Calculated properties

Q: What does r2SCAN give for trigonal CdAl5Co6Si3 (P31m, no. 157) (middle impurity pair) (remark: doubtful)?
A: The pairwise interaction energy ΔE_int (positive = repulsive) is -0.213 eV.